Computed values

[G₀W₀@r²SCAN, with spin-orbit coupling where it matters, at 300 K] MgZr2SnSe6 [No. 146], start: r²SCAN, carriers: electrons: density-of-states mass of the electrons by G0W0 = 3.15 mₑ